Calculated properties

Mg2AgSn [P4/mmm]; DFT-r2SCAN; electrons per atom (filled shells, Ag 4d): 9.9; band centre from the Fermi level (filled shells, Ag 4d): -5.47 eV; electrons per atom (filled shells, Sn 5s): 1.8; band centre from the Fermi level (filled shells, Sn 5s): -7.20 eV; electrons per atom (filled shells, Sn 5p): 3.4; band centre from the Fermi level (filled shells, Sn 5p): -3.11 eV